rhombohedral Sn4InTe2 (R-3m)
functional: DFT (r2SCAN)
magnetic moment: 0.00 μB per formula unit

orthorhombic AlZr2Ge2 (Pmmn)
functional: DFT (r2SCAN)
magnetic moment: 0.00 μB per formula unit

Gd2Co7B3 (P6/mmm)
functional: DFT (r2SCAN)
remark: the magnetic order is undecided
magnetic moment: 1.40 μB per formula unit

Sc4ZrAg3 (P4/mmm)
functional: DFT (r2SCAN)
magnetic moment: 0.00 μB per formula unit

Sr2Gd2O5 (R3m)
functional: DFT (r2SCAN)
magnetic moment: 0.00 μB per formula unit

La2Co2GeSi (P4mm)
functional: DFT (r2SCAN)
magnetic moment: 0.00 μB per formula unit

rhombohedral YTlS2 (R-3m)
functional: r2SCAN+rVV10
magnetic moment: 0.00 μB per formula unit

rhombohedral Ni3PtO6 (R3)
functional: MS1
remark: not the ground state
magnetic moment: 4.0 μB per formula unit

rhombohedral WGdBa2O6 (R-3)
functional: r2SCAN+U
remark: the magnetic order is undecided
magnetic moment: 6.0 μB per formula unit

orthorhombic CrNdB4 (Pbam)
functional: DFT (r2SCAN)
remark: 4f moments left out
magnetic moment: 0.00 μB per formula unit

orthorhombic AgYBaTe3 (Cmcm)
functional: DFT (r2SCAN)
magnetic moment: 0.00 μB per formula unit

L10 NiCo
functional: DFT (r2SCAN)
magnetic moment: 2.6 μB per formula unit

cubic SnNi4LuB (F-43m)
functional: DFT (r2SCAN)
magnetic moment: 0.00 μB per formula unit

SrV3O8 (P21/m)
functional: DFT-PBEsol
remark: another spin order may be lower
magnetic moment: 1.00 μB per formula unit

cubic Ac3GeN (Pm-3m)
functional: DFT (r2SCAN)
magnetic moment: 0.00 μB per formula unit

monoclinic Sb4P3O16S (Cm)
functional: vdW-DF-cx
remark: the magnetic order is undecided
magnetic moment: 1.00 μB per formula unit